Formula	Space group	Method	Remark	Result
tetragonal BaAg2Si2	I4/mmm, #139	r2SCAN+SOC	-	volume of the conventional unit cell 217.6 Å³; number of formula units Z 2
hexagonal AlB2	P6/mmm, #191	SevenNet-0 (machine-learned potential)	-	volume of the conventional unit cell 25.66 Å³; number of atoms in the cell 3
CsCl-type MgY	-	DFT (PBE)	-	volume of the conventional unit cell (2 atoms) 54.93 Å³
triclinic C6H12Cl2HgN4Se3	P-1, #2	r2SCAN+D3(BJ)	-	volume of the conventional unit cell (56 atoms) 737.5 Å³; volume per atom 13.17 Å³
tetragonal Ir2PdZn3	P4/mmm, #123	DFT (PBEsol)	-	volume of the conventional unit cell (6 atoms) 80.79 Å³
cubic MoReIrGe	F-43m, #216	DFT (PBEsol)	-	volume of the conventional unit cell 233.8 Å³; number of formula units Z 4
Ga2AsSb	P3m1	DFT-LDA	-	volume of the conventional unit cell 100.8 Å³; number of formula units Z 1; volume per atom 25.20 Å³
Mg4CuO5	I4/mmm	DFT-LDA	-	volume of the conventional unit cell 183.5 Å³; number of atoms in the cell 20
monoclinic Ga5Al	P21/m, #11	r2SCAN meta-GGA	-	volume of the conventional unit cell (Z = 2) 215.5 Å³
rhombohedral RbYS2	R-3m, #166	DFT-LDA	-	volume of the conventional unit cell (hexagonal axes) 307.1 Å³; number of formula units Z 3
CdBe4S2Se3	I-4m2	PET-OMat-S (machine-learned potential)	-	volume of the conventional unit cell (20 atoms) 363.6 Å³; volume per atom 18.18 Å³
TiBr2	P-3m1	MS2	-	volume of the conventional unit cell (3 atoms) 86.16 Å³; volume per atom 28.72 Å³
orthorhombic MnFePtNi	Pmmm, #47	DFT (PBEsol)	not the ground state	volume of the conventional unit cell (4 atoms) 48.23 Å³
trigonal SrAl2Si2	P-3m1, #164	PET-OMAD-S (machine-learned potential)	-	volume of the conventional unit cell (5 atoms) 110.7 Å³
trigonal HfTiInN	P-3m1, #164	r2SCAN+D3(BJ)-ATM	-	volume of the conventional unit cell 123.5 Å³; number of formula units Z 2
triclinic Pb2AuI7	P-1, #2	r2SCAN+rVV10	-	volume of the conventional unit cell 384.0 Å³; number of atoms in the cell 10; volume per atom 38.40 Å³